First-principles data

Calculations on Ta6Cr3Fe3C2 (space group Imm2, No. 44) with r2SCAN meta-GGA yield a volume of the conventional unit cell (Z = 4) of 746.5 Å³.
With HSE06 hybrid DFT, we obtain for cesium tribromide (CsBr3) (space group R-3m, No. 166) a volume of the conventional unit cell (hexagonal axes, 12 atoms) of 482.0 Å³.
Calculations on KCoNpS3 (space group P2_1/m, No. 11) with r2SCAN meta-GGA yield a volume of the conventional unit cell of 302.5 Å³ and a number of formula units Z of 2.
With r2SCAN meta-GGA, we obtain for CrTiN (space group P4/nmm) a volume of the conventional unit cell (6 atoms) of 64.38 Å³.
With r2SCAN meta-GGA, we obtain for LiBC (space group P63/mmc) a volume of the conventional unit cell of 45.54 Å³ and a number of atoms in the cell of 6.
With GGA-PBEsol, we obtain for NaZnH3 (space group Pm-3m, No. 221) a volume of the conventional unit cell (5 atoms) of 48.08 Å³ and a volume per atom of 9.616 Å³.
With r2SCAN meta-GGA, we obtain for CaCr4Al8 (space group I4/mmm, No. 139) a volume of the conventional unit cell of 430.6 Å³ and a number of atoms in the cell of 26.
Calculations on rock-salt germanium monosulfide (space group Fm-3m, No. 225) with GGA-PBEsol yield a volume of the conventional unit cell of 151.9 Å³ and a number of atoms in the cell of 8.
Calculations on K2TcI4Br2 (space group C2/m) with r2SCAN+rVV10 yield a volume of the conventional unit cell of 636.5 Å³ and a number of formula units Z of 2.
Calculations on Ag2HgSi (space group F-43m, No. 216) with PBE+D3(BJ) yield a volume of the conventional unit cell (Z = 4) of 288.8 Å³.
With r2SCAN meta-GGA, we obtain for cubic perovskite strontium zirconate a volume of the conventional unit cell of 71.50 Å³, a number of formula units Z of 1 and a volume per atom of 14.30 Å³.
Calculations on Mg2TiGeO6 (space group R3, No. 146) with HSE06 hybrid DFT yield a volume of the conventional unit cell (hexagonal axes, Z = 3) of 297.9 Å³.
With r2SCAN meta-GGA, we obtain for NbZn2Al (space group P4/mmm) a volume of the conventional unit cell (Z = 1) of 60.08 Å³.
Calculations on indium gallium zinc oxide (ZnInGaO4) (space group P2/m, No. 10) with HSE06 hybrid DFT yield a volume of the conventional unit cell of 163.4 Å³ and a number of atoms in the cell of 14.
Calculations on BaAg2SiS3Se (space group Cm, No. 8) with GGA-PBEsol yield a volume of the conventional unit cell (Z = 2) of 366.5 Å³.
With PET-MAD-S 1.6 (machine-learned potential), we obtain for ordered Sn0.375Si0.125Ge0.5 (space group Cm, No. 8) a volume of the conventional unit cell (16 atoms) of 434.8 Å³.
Calculations on CoFe7 (space group Fm-3m, No. 225) with HISS yield a volume of the conventional unit cell of 414.7 Å³ and a number of atoms in the cell of 32.
With HSE06 hybrid DFT, we obtain for SnGe2SiO8 (space group P-4) a volume of the conventional unit cell of 209.0 Å³ and a number of formula units Z of 1.
Calculations on Rh2CuSi (space group P4/mmm, No. 123) with vdW-DF3-opt1 yield a volume of the conventional unit cell of 50.55 Å³, a number of formula units Z of 1 and a volume per atom of 12.64 Å³.
Calculations on MgCuGaSn3As6 (space group P3m1, No. 156) with r2SCAN+rVV10 yield a volume of the conventional unit cell (Z = 1) of 272.5 Å³.
Calculations on Li3AuO2 (space group Ibam, No. 72) with HSE06+D3 yield a volume of the conventional unit cell (24 atoms) of 237.8 Å³ and a volume per atom of 9.910 Å³.
With GGA-PBE, we obtain for Rb2BaVI6 (space group P21/c) a volume of the conventional unit cell (20 atoms) of 900.8 Å³.
Calculations on MnCoPd3Fe3 (space group P-4m2, No. 115) with GGA-PBEsol yield a volume of the conventional unit cell (8 atoms) of 103.8 Å³.
With Stillinger-Weber (force field), we obtain for Hg4SSeTe2 (space group P-42m, No. 111) a volume of the conventional unit cell of 239.7 Å³, a number of formula units Z of 1 and a volume per atom of 29.97 Å³.
With GGA-PBEsol, we obtain for Ba2CuO3 (space group Immm, No. 71) a volume of the conventional unit cell (Z = 6) of 605.5 Å³.
With r2SCAN+U, we obtain for Na2NiTiO4 (space group P2/m, No. 10) a volume of the conventional unit cell (8 atoms) of 83.68 Å³.
With PET-OMat-S (machine-learned potential), we obtain for HfZrTiN3 (space group P3m1) a volume of the conventional unit cell (6 atoms) of 67.06 Å³.
Calculations on Li2Cd2BrCl5 (space group P1, No. 1) with r2SCAN meta-GGA yield a volume of the conventional unit cell of 224.4 Å³, a number of formula units Z of 1 and a volume per atom of 22.44 Å³.
With rigid-ion Morse (force field), we obtain for SrCaZrTiO6 (space group F-43m, No. 216) a volume of the conventional unit cell of 515.9 Å³ and a number of formula units Z of 4.
Calculations on Ta2VC3 (space group Immm) with PW91 yield a volume of the conventional unit cell (12 atoms) of 127.0 Å³.
With PET-MAD-S 1.6 (machine-learned potential), we obtain for SrAuBi (space group P-6m2, No. 187) a volume of the conventional unit cell of 90.99 Å³ and a number of atoms in the cell of 3.
Calculations on Ga2Zr3N4 (space group R-3m, No. 166) with GGA-PBE yield a volume of the conventional unit cell (hexagonal axes) of 343.4 Å³ and a number of atoms in the cell of 27.